| compound | space group | case | functional | largest screened d-shell local moment in the paramagnetic phase [Bohr magnetons] | max. instantaneous d moment [Bohr magnetons] | mass enhancement m*/m |
|---|---|---|---|---|---|---|
| Co2 Fe3 Mn1 Ni2 | Amm2 | pressurized to 15 GPa | PBEsol+DMFT | 1.435 | 2.338 | 2.609 |